Computed values

Ga8SbAs7 (F-43m), electrons
functional: r2SCAN with spin–orbit coupling
remark: The undoped crystal's own electrons and holes change the coefficient by 10 μV/K or more up to 10¹⁸ per cm³ at 900 K, and the second set's often at heavier doping and lower temperature too. Those values hang on the gap, and on giving electrons and holes the same relaxation time. r2SCAN usually makes a gap too narrow. HSE06 gives these bands a gap of 0.83 eV
Seebeck coefficient at 600 K (doping 1e+18 per cm³): -208 μV/K
Seebeck coefficient at 600 K (doping 1e+19 per cm³): -86 μV/K

cubic Au-Al compound Au4Al (P2_13, no. 198)
functional: r2SCAN
states at Fermi level with spin-orbit coupling: 0.28 per eV per atom

rhombohedral Zr-Ta-Mo compound Zr2Ta3Mo (R-3m, no. 166)
functional: r2SCAN
electrons per atom (filled shells, Zr 4d): 2.9
band centre from the Fermi level (filled shells, Zr 4d): -1.20 eV
electrons per atom (filled shells, Ta 5d): 4.0
band centre from the Fermi level (filled shells, Ta 5d): -1.60 eV
electrons per atom (filled shells, Mo 4d): 5.5
band centre from the Fermi level (filled shells, Mo 4d): -1.76 eV

monoclinic C14H16N2O2 (P2_1, no. 4)
functional: r2SCAN+rVV10
mean Bader basin volume (C): 9.1 Å³
mean Bader basin volume (H): 6.6 Å³
mean Bader basin volume (O): 17.0 Å³
mean Bader basin volume (N): 13.2 Å³